Cd2Ba2LiAs3 in P63/mmc was studied in the Wannier-Mott model (on r²SCAN's masses and permittivity), where its effective Bohr radius of the Mott-Wannier exciton equals 61.5 Å and its excitonic binding energy E_B from the Mott–Wannier model equals 0.011 eV.

Within the Wannier-Mott model (on r²SCAN's masses and permittivity), chalcostibite copper antimony disulfide is found to have an effective Bohr radius of the Mott-Wannier exciton of 21.4 Å and an excitonic binding energy E_B from the Mott–Wannier model of 0.027 eV.

Within the Wannier-Mott model (on r²SCAN's masses and permittivity), KSbS2 in C2/c is found to have an effective Bohr radius of the Mott-Wannier exciton of 9.2 Å and an excitonic binding energy E_B from the Mott–Wannier model of 0.152 eV.

Within the Wannier-Mott model (on r²SCAN's masses and permittivity), zinc nitride fluoride (Zn2NF) in Pna21 is found to have an effective Bohr radius of the Mott-Wannier exciton of 13.1 Å and an excitonic binding energy E_B from the Mott–Wannier model of 0.122 eV.